Computed values

At the DFT-r2SCAN level, Be2SnGeP4 in I-4, #82 (calculated at 600 K) shows a median mean free path of heat-carrying phonons of 160 nm, a median group velocity of heat-carrying phonons of 3.3 km/s and a median τ of heat-carrying phonons of 49 ps.
At the r²SCAN+rVV10 level, rock-salt strontium monotelluride (calculated at 300 K) shows a median mean free path of heat-carrying phonons of 34 nm, a median group velocity of heat-carrying phonons of 1.9 km/s and a median τ of heat-carrying phonons of 16 ps.
According to DFT-r2SCAN, Mg2CdO3 in P-3m1, #164 (calculated at 300 K) has a median mean free path of heat-carrying phonons of 15 nm, a median group velocity of heat-carrying phonons of 3.6 km/s and a median τ of heat-carrying phonons of 5.9 ps.
According to r²SCAN+rVV10, Ba3AlAs3 in Cmce, #64 (calculated at 300 K) has a median mean free path of heat-carrying phonons of 30 nm, a median group velocity of heat-carrying phonons of 1.8 km/s and a median τ of heat-carrying phonons of 14 ps.
According to DFT-r2SCAN, GaSbO4 (gallium antimonate) in Cmmm, #65 (calculated at 300 K) has a median mean free path of heat-carrying phonons of 62 nm, a median group velocity of heat-carrying phonons of 4.1 km/s and a median τ of heat-carrying phonons of 14 ps.
According to DFT-r2SCAN, AuInCr4S8 in F-43m, #216 (calculated at 600 K) has a median mean free path of heat-carrying phonons of 4.6 nm, a median group velocity of heat-carrying phonons of 2.1 km/s and a median τ of heat-carrying phonons of 2.7 ps.
According to r²SCAN+rVV10, RbSc5Te8 in C2/m, #12 (calculated at 600 K) has a median mean free path of heat-carrying phonons of 4.2 nm, a median group velocity of heat-carrying phonons of 1.5 km/s and a median τ of heat-carrying phonons of 3.0 ps.
According to DFT-r2SCAN, chalcopyrite silver thioaluminate (calculated at 300 K) has a median mean free path of heat-carrying phonons of 7.6 nm, a median group velocity of heat-carrying phonons of 1.6 km/s and a median τ of heat-carrying phonons of 5.5 ps.